Computed values

| Compound | Space group | Case | Theory | Remark | Result |
|---|---|---|---|---|---|
| MnCuCs2I6 | I4/mmm | - | HSE06 | - | computed band gap 0.71 eV |
| Ti3HfC4 | Pm-3m | - | r2SCAN | - | permittivity at 633 nm (ε1) 6.1; permittivity at 633 nm (ε2) 18 |
| Y8CoZn2 | C2/m | - | r2SCAN | - | field gradient Vzz (Co) -1.67 ×10²¹ V/m²; field gradient's asymmetry (Co) 0.57; quadrupole coupling size (Co) 16.9 MHz; highest NQR line (Co) 3.51 MHz; field gradient Vzz (Zn) -4.20 ×10²¹ V/m²; field gradient's asymmetry (Zn) 0.59 |
| RhGaSe3 | Pnma | at 300 K | r2SCAN+rVV10 | - | median speed (heat carriers along the worst direction) 1.3 km/s; median lifetime (heat carriers along the worst direction) 91 ps |
| CrFeO2F2 | Pmm2 | - | r2SCAN | - | mean spins with what they induce (Fe) 4.81 μB; mean spins with what they induce (Cr) 2.92 μB |
| MgCu2-type Pt2Tm | - | - | r2SCAN | metallic, and in good metals electrons carry most of the heat | bulk over shear modulus 2.27; longitudinal sound speed 4.18 km/s; transverse sound speed 2.20 km/s; mean sound speed 2.46 km/s; Debye temperature 278 K; minimum lattice thermal conductivity 0.69 W/(m K) |
| Hf6CrAs2 | P-62m | - | r2SCAN + spin-orbit coupling | - | magnetic anisotropy constant 0.30 MJ/m³; magnetic anisotropy energy 0.32 meV per magnetic atom |
| Hf4Mo | R-3m | on the lattice of Ta4Mo | r2SCAN | - | mean distance to the nearest neighbour 2.669 Å; mean distance from the Hf site to its first shell of neighbours 2.952 Å |
| Pb0.733La0.267S | Fm-3m | configurationally random alloy | HSE06 | The cell didn't keep the structure that is given, since its atoms lie 0.37 Å (rms) from their sites and it was strained by 5%, so its values are those of a distorted form | computed band gap 0.37 eV |
| Fe5PtPd3Ni | P4mm | (110) surface, 7.5 Å film | r2SCAN+rVV10 | - | magnetic moment 1.80 μB/atom |
| Sn3Rh4Sr2 | Cmce | - | r2SCAN | - | field gradient Vzz (Sr) -2.48 ×10²¹ V/m²; field gradient's asymmetry (Sr) 0.91; quadrupole coupling size (Sr) 18.3 MHz; highest NQR line (Sr) 2.83 MHz |
| Ni3AgN | Pm-3m | +1.5% biaxial strain in the (001) plane | HSE06 | - | lowest optical phonon at the zone centre (negative if imaginary) 142.3 cm⁻¹ |
| crystalline Rh3Pb on amorphous HfO2 | - | - | r2SCAN with HSE06 band edges | a learned potential made the glass; doubtful | hole barrier 3.281 eV |
| AuHfN | Pmmn | - | r2SCAN | - | resistivity times mean free path along worst axis 68.3 ×10⁻¹⁶ Ω m² |
| Co3Ti2Ge2 | R3m | - | r2SCAN | - | mean Bader charge (Ti) 1.40 e; mean Bader charge (Co) -0.64 e; mean Bader charge (Ge) -0.44 e |
| ScKO2 | P4/nmm | - | B1WC | - | computed smallest direct gap 5.128 eV |